{"formula": "Zn2SiS4", "sg": "I-42m, #121", "case": "for T = 600 K", "xc": "r2SCAN meta-GGA", "grain-interior phonon thermal conductivity parallel to a at 100 nm grain size [W/(m K)]": 2.8, "single-grain lattice thermal conductivity κl (b axis, 100 nm grain) [W/(m K)]": 2.8, "lattice thermal conductivity κL of an individual 100 nm crystallite along the c axis [W/(m K)]": 4.0}
{"formula": "Mg2ZnCdO4", "sg": "I-4", "xc": "TPSSh", "mixing enthalpy with respect to I-42d MgCdO2 and I-42d MgZnO2 [meV atom⁻¹]": 11.05}
{"formula": "ZnWO4", "sg": "C2/c", "case": "(010) surface, ending in 2 O over Zn", "xc": "r²SCAN+rVV10", "out-of-plane displacement of outer oxygen atoms (positive away from the slab centre) [Å]": 0.00}
{"formula": "YCoSn", "sg": "Pnma, #62", "xc": "r²SCAN+rVV10", "maximum magnetic moment on an individual atom [μ_B]": 1.61, "net magnetization [T]": 0.00, "Fermi-level spin polarization magnitude [%]": 0.00, "magnetic energy difference ΔE = E_other − EFM (lowest-energy other order) [meV per magnetic atom]": -59}
{"formula": "Sr3AlP3", "sg": "Cmce, #64", "xc": "r²SCAN+rVV10", "elastic stiffness constant C11 [GPa]": 98.0, "elastic stiffness constant C12 [GPa]": 33.5, "elastic stiffness constant C13 [GPa]": 24.9, "elastic stiffness constant C22 [GPa]": 84.9, "elastic stiffness constant C23 [GPa]": 37.7, "elastic stiffness constant C33 [GPa]": 105}
{"formula": "Y4AgBiS8", "sg": "R3m, #160", "xc": "r²SCAN+rVV10", "mean atomic volume [Å³/atom]": 26.0}
{"formula": "In2GaAlP4", "sg": "I-4, #82", "xc": "DFT-LDA", "mixing enthalpy with respect to I-42m In3AlP4 and I-42m Ga3AlP4 [meV atom⁻¹]": 1.572}
{"formula": "Y2Ni3Si", "sg": "P6_3/mmc, #194", "xc": "r2SCAN meta-GGA", "average Bader volume per Y atom [Å^3]": 14.4, "average Bader volume per Ni atom [Å^3]": 15.6, "average Bader volume per Si atom [Å^3]": 17.2}